DFT results

| compound | space group | case | experimental value | method | remark | result |
|---|---|---|---|---|---|---|
| PrAl2Si2 | P-3m1 | - | - | r²SCAN | - | K0 80 GPa |
| 2H-vanadium disulfide | P6_3/mmc | - | - | r2SCAN+rVV10 | - | energy above hull (E_hull) 14 meV per atom; E_coh per atom 4.75 eV atom⁻¹; density 3.59 g/cm³ |
| BaSrZr2O6 | I-42m | - | - | B3LYP | - | calculated band gap 5.49 eV |
| YPdGa | Pnma | - | - | r²SCAN | - | pressure derivative of the highest mode frequency 3.6 cm-1/GPa; Gruneisen parameter of the highest phonon mode 1.77; minimum mode Grüneisen parameter for frequencies at or above 50 cm-1 0.2; K0 102 GPa |
| KCaScBr6 | P-31c | - | - | r2SCAN+rVV10 | - | enthalpy of formation -2.08 eV atom⁻¹ |
| goslarite (ZnSO4·7H2O) | - | - | - | SCAN | - | effective isotropic shear modulus μ 10.7 GPa; isotropic modulus of elasticity E 28.5 GPa; polycrystalline Poisson's ratio ν 0.328; elastic stiffness coefficient c11 34.9 GPa; elastic stiffness coefficient c12 22.9 GPa; elastic stiffness coefficient c13 23.3 GPa |
| BaRuAl4 | Pmma | - | - | r²SCAN | - | elastic stiffness C11 115 GPa; elastic stiffness C12 45.0 GPa; elastic stiffness C13 26.3 GPa; elastic stiffness C22 119 GPa; elastic stiffness C23 32.6 GPa; elastic stiffness C33 75.9 GPa |
| HfPt2Cu | I4/mmm | - | - | r²SCAN | - | bare conduction-electron plasma energy Ep 5.05 eV; unscreened plasma energy (minimum over polarisation directions) 4.18 eV; lowest plasmon energy ħω_pl 14.21 eV; interband threshold energy Eib 0.85 eV; total solar absorptance of an opaque surface 47 %; daylight transmittance of a 10 nm film 20 % |
| MoNbS2Se2 | P-6m2 | - | - | r2SCAN+D3(BJ) | - | elastic stiffness coefficient c33 56.34 GPa; elastic stiffness coefficient c44 11.79 GPa; Poisson's ratio from the Hill-averaged bulk and shear moduli 0.255 |
| C14H18CuMo4N10O13 | P-1 | - | - | r2SCAN+rVV10 | - | principal component of the electric field gradient at the copper site -13.3 ×10²¹ V/m²; Cu-site field-gradient asymmetry parameter 0.06; absolute value of eQV_zz/h at the copper nucleus 70.5 MHz; highest nuclear quadrupole resonance frequency of copper 35.3 MHz |
| I-42d ZnSnAs2(110) on I-42d AgInSe2(110) | - | - | - | r2SCAN+rVV10 with dielectric-dependent hybrid r2SCAN band edges | not checked against measurements | VBO (ZnSnAs2 relative to AgInSe2) 0.61 eV; CBO (ZnSnAs2 relative to AgInSe2) 0.19 eV |
| LiAg5F8 | C2 | - | - | r2SCAN shifted to the HSE06 gap | - | long-wavelength index of refraction 2.54; high-frequency relative permittivity 6.45; Δn (long-wavelength limit) 0.840; birefringence at a wavelength of 589 nm 0.487; energy at which direct absorption first reaches 1 per micrometre 1.54 eV |
| sinoite (disilicon dinitride oxide) | - | O_N–Va_N center | - | PBE0 | - | E(2+/0) - E_VBM 2.36 eV; E(0/-) - E_VBM 5.66 eV; E(-/2-) - E_VBM 5.91 eV |
| amorphous Bi0.63Al0.24Zn0.13O1.435 | - | - | - | r2SCAN+rVV10 | a learned potential made the glass; this method failed its lab check; its conductivities tend to be low | vibrational thermal conductivity at 600 K in the Allen–Feldman model 0.584 W/m·K |
| tungstenite (tungsten disulfide) | P6_3/mmc | n-type conduction | - | r2SCAN + SOC | The undoped crystal's own electrons and holes change the coefficient by 10 μV/K or more up to 10¹⁸ per cm³ at 900 K, and the second set's often at heavier doping and lower temperature too. Those values hang on the gap, and on giving electrons and holes the same relaxation time. r2SCAN usually makes a gap too narrow. HSE06 gives these bands a gap of 1.51 eV | S (900 K, doping 1e+18 cm⁻³) -705 uV/K; S (900 K, doping 1e+19 cm⁻³) -544 uV/K; S (900 K, doping 1e+20 cm⁻³) -348 uV/K; S (900 K, doping 1e+21 cm⁻³) -166 uV/K |
| BaZn3Sn4O12 | Im-3 | point defect Va_Ba | - | r2SCAN with HSE06 band edges | further charges may be stable | number of unpaired electrons per defect of charge +2 0.00; number of unpaired electrons per defect of charge -1 1; number of unpaired electrons per defect of charge -2 0.00 |
| BaCuTe2Se4 | I-42m | - | - | r2SCAN+rVV10 | - | nearest-neighbour bond length d(Cu–Se) 2.41 Å; nearest-neighbour bond length d(Te–Se) 2.78 Å; nearest-neighbour bond length d(Ba–Se) 3.40 Å |
| AsP2O7 | P1 | - | - | r²SCAN | - | atomic volume 12.5 Å³/atom |
| HoPd2Ge(100) surface | Pnma | - | - | r²SCAN | - | vacuum work function 3.02 eV |
| CaCu2SiTe4 | I-42m | - | - | PBEsol | - | lowest zone-center optical phonon frequency (negative if imaginary) 10.42 cm⁻¹ |
| C2/c Y2SiO5(10-1) on Pnma SrZnO2(101) | - | - | - | r2SCAN+rVV10 | - | separation work 1.13 J/m²; shortest nearest-neighbor distance across the interface 2.00 Å; interface dipole 1.84 eV |
| wurtzite-stannite Cu2CdSiS4 | - | - | band gap = 2.45 eV (orthorhombic) | revTPSS | - | calculated band gap 1.10 eV |
| Sr2Pd4GaGe3 | P-4m2 | - | - | r²SCAN | - | elastic stiffness C11 139 GPa; elastic stiffness C12 50.5 GPa; elastic stiffness C13 81.5 GPa; elastic stiffness C33 123 GPa; elastic stiffness C44 40.0 GPa; elastic stiffness C66 19.1 GPa |
| Yb2CuPo2O6(SO4)2 | P-1 | - | - | r2SCAN+U | - | size of the spin moment per ytterbium atom with spin-orbit interaction included 0.86 μB; size of the spin moment per copper atom with spin-orbit interaction included 0.70 μB |
| Mg2VO3 | Immm | at 600 K | - | r2SCAN+U | - | κL along a in a single 100 nm grain 12 W/m·K; single-grain lattice thermal conductivity κl (b axis, 100 nm grain) 9.4 W/m·K; κL along c in a single 100 nm grain 8.8 W/m·K |
| K2MnI4 | P21/m | - | - | r2SCAN+U+rVV10 | - | size of the spin moment per manganese atom with spin-orbit interaction included 4.49 μB |
| SnS on PtSe2 | - | - | - | r2SCAN+rVV10 with HSE06 band edges | - | CBO (SnS relative to PtSe2) 0.899 eV |
| RbK2I3 | P-3m1 | - | - | HISS | - | calculated largest energy gap near the Fermi level 5.274 eV; calculated E_gap (HOMO-LUMO) 5.274 eV |
| In2Ga2P3As | Amm2 | neutral Ga vacancy (next to 4 P), 32-atom cell, from the pure elements | - | MACE-MPA-0 (machine-learned potential) | - | formation enthalpy 2.80 eV |
| Cs4KTl3Br8 | R-3m | - | - | r2SCAN+rVV10 | - | VB1–VB2 splitting 0.00 eV |
| MgIn2HfO6 | R3 | - | - | r²SCAN | signs depend on the cell's orientation | piezoelectric coefficient d11 -1.4 pC/N; piezoelectric coefficient d14 4.0 pC/N; piezoelectric coefficient d15 -4.3 pC/N; piezoelectric coefficient d22 -0.3 pC/N; piezoelectric coefficient d31 0.6 pC/N; piezoelectric coefficient d33 -3.9 pC/N |
| C8H24Ga2N2 | P2_1/c | - | - | HSE06+D3 | - | density 1.489 g/cm³; average distance from each atom to its closest neighbor 1.191 Å; unit-cell parameter a 7.170 Å; b lattice parameter 12.80 Å; c 7.004 Å; lattice parameter β (conventional cell) 93.79 degrees |